{"compound": "tetragonal AsCePd5", "space_group": "P4/mmm", "method": "DFT-r2SCAN", "volume per atom [Å³/atom]": 17.4}
{"compound": "YPd4GaAl2", "space_group": "R-3m", "method": "DFT-r2SCAN", "energy width ΔE of the hyperbolic window [eV]": 0.00, "mean imaginary dielectric constant ε₂ due to interband transitions at wavelengths of 800 to 2500 nm": 43}
{"compound": "orthorhombic Al4InTe7", "space_group": "Pmn21", "method": "r2SCAN+rVV10", "bulk modulus B [GPa]": 20}
{"compound": "monoclinic S6ScTa2", "space_group": "C2/m", "method": "r2SCAN+rVV10", "C11 [GPa]": 41.0, "C12 [GPa]": 18.2, "C13 [GPa]": 28.4, "C22 [GPa]": 159, "C23 [GPa]": 22.9, "C33 [GPa]": 107}
{"compound": "triclinic C8H6BrN3O", "space_group": "P-1", "method": "r2SCAN+rVV10", "volume per atom [Å³/atom]": 11.0}
{"compound": "rhombohedral AuPdSn6", "space_group": "R-3", "method": "DFT-PBEsol", "electronic DOS in a window of about ±0.2 eV centered on the Fermi energy [states/eV per atom]": 0.424}
{"compound": "tetragonal Nb4W", "space_group": "I4/m", "system": "(001) biaxial strain, ε∥ = +1.5%, ε⊥ = 0", "method": "DFT-PBEsol", "remark": "without LO-TO splitting", "highest optical phonon frequency at Γ [cm-1]": 213}
{"compound": "monoclinic Ag2Ga3Zn3", "space_group": "C2/m", "method": "DFT-r2SCAN", "reflectance (λ = 450 nm) [%]": 80, "reflectance (λ = 550 nm) [%]": 76, "reflectance (λ = 633 nm) [%]": 73, "reflectance (λ = 650 nm) [%]": 73}
{"compound": "orthorhombic Ba2O5Zr2", "space_group": "Imma", "method": "DFT-r2SCAN", "distance between the nearest zirconium and oxygen atoms [angstrom]": 2.07, "distance between the nearest barium and oxygen atoms [angstrom]": 2.94}
{"compound": "Cr6FeCoB4", "space_group": "Amm2", "system": "+1.6% biaxial strain in the (001) plane", "method": "N12", "electronic DOS in a window of about ±0.4 eV centered on the Fermi energy [states/eV per atom]": 0.837}
{"compound": "rhombohedral Au3H3La3P2Sb", "space_group": "R3", "system": "in the La3Au3SbAs2H3 lattice", "method": "r2SCAN0", "theoretical band gap [eV]": 1.56}
{"compound": "triclinic C10H12IN3O", "space_group": "P-1", "method": "r2SCAN+rVV10", "C 2p orbital occupancy per atom": 2.6, "C 2p-band center vs. VBM (occupied states) [eV]": -5.41, "H 1s orbital occupancy per atom": 0.6, "H 1s-band center vs. VBM (occupied states) [eV]": -6.66, "O 2p orbital occupancy per atom": 5.0, "O 2p-band center vs. VBM (occupied states) [eV]": -4.56}